## MnCoIrGa (space group F-43m)
r2SCAN results
hull distance: 0.0 meV per atom
energy of cohesion: 4.89 eV/atom
density of states at the Fermi energy: 0.29 per eV per atom
unrenormalized Sommerfeld coefficient γ0: 2.72 mJ/(mol K²)
ρ: 11.88 g cm⁻³
formation enthalpy with spin-orbit coupling: -0.398 eV/atom

## CuGa3Y2 (space group Pmm2)
r2SCAN results
hull distance: 10 meV per atom
energy of cohesion: 4.11 eV/atom
density of states at the Fermi energy: 0.51 per eV per atom
unrenormalized Sommerfeld coefficient γ0: 7.26 mJ/(mol K²)
ρ: 6.30 g cm⁻³

## La2Mg3Sn4 (space group Cmce)
r2SCAN results
hull distance: 33 meV per atom
energy of cohesion: 3.46 eV/atom
density of states at the Fermi energy: 0.41 per eV per atom
unrenormalized Sommerfeld coefficient γ0: 8.82 mJ/(mol K²)
ρ: 5.72 g cm⁻³
formation enthalpy with spin-orbit coupling: -0.576 eV/atom

## Ag2AuF8Hg (space group P-1)
r2SCAN results
hull distance: 59 meV per atom
energy of cohesion: 2.71 eV/atom
density of states at the Fermi energy: 0.40 per eV per atom
unrenormalized Sommerfeld coefficient γ0: 11.3 mJ/(mol K²)
ρ: 7.21 g cm⁻³
formation enthalpy with spin-orbit coupling: -1.330 eV/atom